Calculations on Hf$_{3}$C$_{2}$S (P6$_{3}$/mmc) with r²SCAN yield a unit cell volume (Z = 2) of 169.2 Å³. With EAM (force field), we obtain for Cu$_{3}$Ag (Pmm2) a cell volume V (Z = 1) of 54.32 Å³. Calculations on In2SnSe (I-42d) with N12 yield a unit cell volume (Z = 4) of 530.7 Å³. Calculations on wurtzite InSb (P6$_{3}$mc) with LDA yield a volume of the unit cell of 135.2 Å³ and a number of atoms in the cell of 4. With HSE, we obtain for SrO (P6$_{3}$/mmc) a cell volume of 67.48 Å³, a number of atoms in the cell of 4 and a volume per atom of 16.87 Å³. Calculations on GaAlN2 (P3m1) with PET-OMat-S (machine-learned potential) yield a cell volume V (4 atoms) of 44.74 Å³. With GGA-PBE, we obtain for rock-salt CrN (Fm-3m) (remark: not the ground state) a unit cell volume (8 atoms) of 71.68 Å³ and a volume per atom of 8.960 Å³. With SCAN, we obtain for Ti$_{2}$S (P6$_{3}$/mmc) a unit-cell volume of 95.93 Å³, a number of formula units Z of 2 and a volume per atom of 15.99 Å³. Calculations on Ag$_{4}$Bi (C2/m) with r²SCAN yield a conventional cell volume of 198.8 Å³, a number of atoms in the cell of 10 and a volume per atom of 19.88 Å³. With r²SCAN, we obtain for cubic sodium tungsten bronze Na$_{3}$W$_{4}$O$_{12}$ (Im$\bar{3}$) a cell volume of 451.4 Å³ and a number of atoms in the cell of 38. Calculations on Cu$_{4}$TiS$_{4}$ (I$\bar{4}$2m) with PET-MAD-S 1.6 (machine-learned potential) yield a cell volume V (Z = 2) of 310.3 Å³. Calculations on CsPb$_{2}$ (P6$_{3}$/mmc) with r²SCAN yield a unit cell volume (6 atoms) of 271.7 Å³.